Computed values

crystal; symmetry; theory; result
MgReAs2; R3m; rev-vdW-DF2; volume of the conventional unit cell (hexagonal axes, 12 atoms) 283.6 Å³
B1 scandium nitride; -; GGA-PBEsol; "conventional cell volume 89.05 Å³; number of formula units Z 4; volume per atom 11.13 Å³"
Hg3Ga6S11; P1; r²SCAN; unit cell volume (Z = 1) 471.2 Å³
GdCu2MnO6; C2/m; r²SCAN; "volume of the unit cell 238.6 Å³; number of atoms in the cell 20"
TaBGe2; P3m1; GGA-PBEsol; "cell volume 66.63 Å³; number of atoms in the cell 4"
wurtzite ZnTe; P63mc; r²SCAN; volume of the conventional unit cell (Z = 2) 113.3 Å³
Cs2Dy2NpS6; C2/m; r2SCAN+rVV10; unit cell volume (22 atoms) 680.2 Å³
RbSbO3; P-31c; r²SCAN; conventional cell volume (Z = 4) 332.8 Å³
MgZn2Te3; P-4m2; BEEF-vdW; "conventional cell volume 381.2 Å³; number of atoms in the cell 12; volume per atom 31.76 Å³"
TeAsI; P21/m; rVV10; "unit cell volume 202.7 Å³; number of formula units Z 2"
Ni3IrGe2Si2; I4mm; CHGNet 0.3.0 (machine-learned potential); conventional cell volume (Z = 2) 210.3 Å³
BaCuN; C2/c; r²SCAN; unit cell volume (Z = 12) 743.4 Å³
CuIF6; R-3; GGA-PBEsol; unit cell volume (hexagonal axes, Z = 3) 413.5 Å³
ruthenium dioxide (RuO2); Fm-3m; GFN1-xTB (tight binding); "cell volume 120.2 Å³; number of atoms in the cell 12"
MnFe2CoNi6; P21/m; GGA-PBEsol; "volume of the unit cell 215.4 Å³; number of atoms in the cell 20"
NiTeF6; R-3; r2SCAN+U; "volume of the unit cell (hexagonal axes) 335.5 Å³; number of formula units Z 3"